Computed values

compound, space group, system, functional, remark, result
monoclinic Ca1 O6 Pt1 Y2, #14, -, r²SCAN shifted to the HSE06 gap, -, onset of direct absorption at 1 per μm 4.13 eV; calculated onset above band gap 0.16 eV; onset of direct absorption at 10 per μm 4.68 eV; direct absorption at 589 nm 0.00 per μm; efficiency of an ideal solar cell 0.5 μm thick by direct absorption 0.0 %
trigonal In1 Sb1 Sn1, #156, -, PBEsol+SOC, -, superconducting temperature at other mu star (0.10) 2.4 K; superconducting temperature at other mu star (0.16) 1.2 K
monoclinic Au2 La5 Pt5, #12, -, r²SCAN, -, nearest neighbours (Pt–Pt) 2.72 Å; nearest neighbours (Pt–Au) 2.77 Å; nearest neighbours (La–Pt) 2.99 Å
monoclinic Ag3 F6 Mn1, #14, -, r²SCAN+U, -, mean Bader charge (Ag) 0.80 e; mean Bader charge (Mn) 2.02 e; mean Bader charge (F) -0.74 e
rhombohedral N2 O2 Pt1, #166, -, r²SCAN+rVV10 shifted to the HSE06 gap, -, refractive index at long wavelengths 2.14; electronic permittivity 4.56; refractive index at 589 nm 2.22; birefringence at long wavelengths 0.329; birefringence at 589 nm 0.397; Abbe number 17
orthorhombic As1 S3 Sc1, #62, n-type carriers, HSE06+SOC, -, Seebeck coefficient at 300 K (doping 1e+18 per cm³) -596 μV/K; Seebeck coefficient at 300 K (doping 1e+19 per cm³) -399 μV/K; Seebeck coefficient at 300 K (doping 1e+20 per cm³) -205 μV/K; Seebeck coefficient at 300 K (doping 1e+21 per cm³) -17 μV/K
cubic Ir1 Yb1, #221, "(110) face, 6.9 Å thick layer", r²SCAN, -, calculated band gap 0.00 eV
tetragonal Bi2 Dy1 I1 O4, #123, "oxygen on the iodine site (OI), in the growth regime where the defect forms most readily", r²SCAN with HSE06 band edges, -, formation energy with Fermi level at valence band top (charge +1) 0.27 eV; formation energy with Fermi level at valence band top (charge -1) 1.90 eV
NaPF6, Fm-3m, -, HSE06, -, calculated least direct gap 9.89 eV
monoclinic Cl4 K1 Li1 Pb1, #11, -, r²SCAN+rVV10, -, formation energy -1.86 eV/atom
monoclinic Cd1 S2 Zn1, #8, -, r²SCAN, signs depend on the cell's orientation, ions' part of the Pockels coefficient (r11) -0.84 pm/V; ions' part of the Pockels coefficient (r42) 0.90 pm/V; ions' part of the Pockels coefficient (r23) 0.59 pm/V; ions' part of the Pockels coefficient (r31) 0.54 pm/V; ions' part of the Pockels coefficient (r53) 0.44 pm/V; ions' part of the Pockels coefficient (r33) -0.41 pm/V
BeAs2, C2/c, -, r²SCAN, -, hole Frohlich coupling 0.017; hole polaron binding 0.88 meV; hole polaron mass 0.25 m_e; mean longitudinal polar phonon 53 meV
Bi2Ir2O7, Fd-3m, -, r²SCAN+rVV10, -, density 11.11 g/cm³; energy above competing phases -12 meV/atom; cohesive energy 4.82 eV/atom; states at Fermi level 0.36 per eV per atom
leucophanite (NaCaBeSi2O6F), -, -, r²SCAN, -, bulk over shear modulus 1.78; longitudinal sound speed 7.74 km/s; transverse sound speed 4.38 km/s; mean sound speed 4.88 km/s; Debye temperature 647 K; minimum lattice thermal conductivity 1.8 W/(m K)
Sc4Ni2PtZn, R-3m, -, r²SCAN, -, states at the Fermi level per eV per atom of its element (Sc 3d) 0.54; states at the Fermi level per eV per atom of its element (Ni 3d) 0.52; states at the Fermi level per eV per atom of its element (Pt 5d) 0.19; states at the Fermi level per eV per atom of its element (Zn 3d) 0.011
TaC on Ga2AsSb(001), -, -, r²SCAN with HSE06 band edges, this method failed a lab check: a barrier's change between two contacts on one III–V crystal; this method failed a lab check: a barrier's change between two nitrides or other such compounds on Si or Ge, electron barrier 0.0522 eV; hole barrier 0.359 eV
Ti2Ga5, P4/mbm, "neutral Ti-on-Ga antisite (site 1 of 2), 42-atom cell", mBEEF, -, density of states within about 0.4 eV of the Fermi level 0.561 states/eV per atom
Pm-3m NbRh3(110) on R-3m Bi2Te2S(0001), -, -, r²SCAN+rVV10, -, shortest distance across 2.62 Å
cubic niobium(II) oxide (NbO), #221, -, r²SCAN, -, field gradient Vzz (Nb) -11.5 ×10²¹ V/m²; field gradient's asymmetry (Nb) 0.00; quadrupole coupling size (Nb) 88.8 MHz; highest NQR line (Nb) 14.8 MHz; field gradient Vzz (O) -1.61 ×10²¹ V/m²; field gradient's asymmetry (O) 0.00
cubic Ga1 Pd2 Zr1, #225, -, r²SCAN, -, plasma frequency 4.43 eV; rms Fermi velocity 4.35 ×10⁵ m/s; resistivity times mean free path 11.6 ×10⁻¹⁶ Ω m²
trigonal Li6 P1 Zn2, #164, -, r²SCAN, -, bulk modulus 41 GPa
monoclinic Ag2 Cd1 Se3 Si1 Te1, #8, -, PET-OMAD-S (machine-learned potential), -, shear modulus (Hill average) 15.11 GPa; Young's modulus (Hill average) 41.15 GPa; Poisson's ratio (Hill average) 0.362; longitudinal speed of sound in a polycrystal 3.499 km/s; transverse speed of sound in a polycrystal 1.628 km/s; elastic Debye temperature 183.7 K
orthorhombic Al1 Fe1 Nb1, #38, -, r²SCAN, -, states at the Fermi level per eV per atom of its element (Nb 4d) 0.81; states at the Fermi level per eV per atom of its element (Fe 3d) 0.60; states at the Fermi level per eV per atom of its element (Al 3p) 0.14
trigonal Ba1 Cl6 Cs1 Ga1, #149, -, PBEsol+D3(BJ), -, formation energy -1.90 eV/atom
tetragonal P4 Si1 Sn1 Zn2, #82, "oxygen-on-phosphorus substitution (OP), in the growth regime where the defect forms most readily", r²SCAN with HSE06 band edges, further charges may be stable, formation energy with Fermi level at valence band top (charge +1) 1.33 eV; formation energy with Fermi level at valence band top (charge 0) 2.43 eV; formation energy with Fermi level at valence band top (charge -1) 3.52 eV
monoclinic Al1 Ga1 O8 V2, #12, -, SevenNet-l3i5 (machine-learned potential), without LO-TO splitting, highest zone-center phonon frequency 914 cm-1
delta′-niobium mononitride, -, hole-type charge carriers, HSE06+SOC, -, highest power factor over relaxation time (300 K) 1.2 ×10¹⁰ W/(m K² s); highest power factor over relaxation time (600 K) 5.0 ×10¹⁰ W/(m K² s); highest power factor over relaxation time (900 K) 11 ×10¹⁰ W/(m K² s)
C8H18N2O4, C2/m, at 3 GPa, HSE06+D3(BJ), -, lowest optical phonon at the zone centre (negative if imaginary) -119.4 cm⁻¹
monoclinic Cr1 Ru2, #8, -, r²SCAN, -, states at the Fermi level per eV per atom of its element (Cr 3d) 0.74; states at the Fermi level per eV per atom of its element (Ru 4d) 0.74
trigonal Br6 Na1 Np1 Sr1, #163, -, r²SCAN+rVV10, -, "sizes of spin moments (with spin-orbit coupling, Np) 3.64 μB; net spin moment (with spin-orbit coupling) 3.88 μB per formula unit"
orthorhombic Mo2 Ni6 P3, #59, -, r²SCAN, -, "electrons per atom (filled shells, Mo 4d) 5.5; band centre from the Fermi level (filled shells, Mo 4d) -3.11 eV; electrons per atom (filled shells, Ni 3d) 8.8; band centre from the Fermi level (filled shells, Ni 3d) -2.30 eV; electrons per atom (filled shells, P 3p) 3.7; band centre from the Fermi level (filled shells, P 3p) -5.90 eV"
rhombohedral Al3 Ga2 P2 Sb3, #160, external pressure of 6 GPa, HSE06, -, change in volume -7.471 %